According to r²SCAN, against HSE06's band edges, a sodium atom occupying a calcium lattice site in calcium ferrite-type Al$_2$CaO$_4$ [Pnma, no. 62] has an acceptor transition level relative to the valence band maximum of 1.26 eV and a deepest defect transition level, from the nearer of the VBM and CBM of 1.26 eV.
At the r²SCAN, against HSE06's band edges level, Sc vacancy in Sc3RhO6 [R-3] shows an acceptor transition level relative to the valence band maximum of 1.16 eV and a deepest defect transition level, from the nearer of the VBM and CBM of 1.89 eV.
According to r²SCAN, against HSE06's band edges, a copper atom occupying a nickel lattice site in Ni$_3$Mg$_2$O$_8$ [C2/m, no. 12] has an acceptor transition level relative to the valence band maximum of 1.96 eV, a deepest defect transition level, from the nearer of the VBM and CBM of 0.66 eV, a defect PL peak position of 1.69 eV and a classical barrier for nonradiative carrier capture of 2.70 eV.